Calculated properties

compound; symmetry; case; method; remark; result
Ca3Ag6Ga5; Pmmn; -; r²SCAN; -; "Bader partial charge averaged over Ca sites 1.40 e; Bader partial charge averaged over Ag sites -0.56 e; Bader partial charge averaged over Ga sites -0.17 e"
YRh2PdB; P4/mmm; -; r²SCAN; -; electronic density of states at the Fermi level N(EF) 0.050 per eV per atom
Cd8SeTe7; Pmm2; -; r²SCAN; -; hole effective mass (harmonic mean over directions) 0.239 m_0
orthorhombic SmBaGe2; Cmcm; -; HSE12s; -; theoretical band gap 0.0 eV
triclinic AmTeO5; P-1; -; r²SCAN shifted to the HSE06 gap; -; "theoretical absorption threshold measured from the band-gap energy 0.11 eV; direct optical absorption onset E_onset at 10 μm⁻¹ 2.63 eV; α_direct at λ = 589 nm 0.00 per μm; photovoltaic efficiency limit of a 0.5 μm film from direct optical transitions 12.8 %"
orthorhombic ScAgSrTe3; Cmcm; -; r²SCAN+rVV10; -; "Vzz at the Sc nucleus 1.32 ×10²¹ V/m²; electric field gradient asymmetry η at the scandium nucleus 0.53; magnitude of e²qQ/h at the Sc site 7.01 MHz; highest Sc NQR frequency 1.46 MHz"
monoclinic BeAs2; C2/c; +1.6% biaxial strain in the (001) plane, other dimensions held; PBEsol; doubtful: the gap is so narrow that the bands may be inverted; hole effective mass (harmonic mean over directions) 0.139 m_0
largely disordered AlHf/amorphous HfO2 interface, with 7 O/nm² at the interface; -; -; r²SCAN with HSE06 band edges; "a learned potential made the glass; doubtful"; hole injection barrier 4.513 eV
rhombohedral Sn2Ni3Li3; R3m; -; r²SCAN; -; "unscreened Drude plasma frequency ħω_p 4.58 eV; minimum Drude plasma frequency over polarization directions 3.37 eV; lowest plasmon excitation energy 14.09 eV; −Re(ε)/Im(ε) at a wavelength of 633 nm 0.66; fraction of incident sunlight absorbed by an opaque specimen 37 %; daylight transmittance of a 10 nm film 45 %"
monoclinic PtIrRu4W2; C2; C2 order; PBEsol; -; ΔEf -0.3 eV atom⁻¹
triclinic MoCrK2N4; P1; -; r²SCAN; -; "hull distance 40 meV per atom; cohesive energy 4.33 eV atom⁻¹; calculated density 3.53 g/cc"
cubic Al3Na4Si3O12I; P-43n; -; r²SCAN; -; "largest linear electro-optic coefficient 0.25 pm/V; maximum n³r 0.89 pm/V; maximum n³r/ε with ε along the applied field 0.17 pm/V; index of refraction 1.533"
tetragonal Bi2OS2; P4/nmm; -; r²SCAN+rVV10; -; mean coefficient of linear thermal expansion at 1000 K 15.8 ppm/K
InAsTe3; R3m; -; r²SCAN+rVV10; -; "calculated density 6.37 g/cc; energy relative to the most stable decomposition products 42 meV per atom; cohesive energy 2.80 eV atom⁻¹"
orthorhombic RbSi3As3; Pmn21; -; r²SCAN+rVV10; -; "calculated density 3.59 g/cc; energy relative to the most stable decomposition products 26 meV per atom; cohesive energy 3.80 eV atom⁻¹"
1T-VSe2; P-3m1; dilute Al solute; r²SCAN+rVV10; "it replaces V; with a chemical potential of -2.55 eV for the replaced atom"; enthalpy of dissolution of the solute from its elemental form -1.89 eV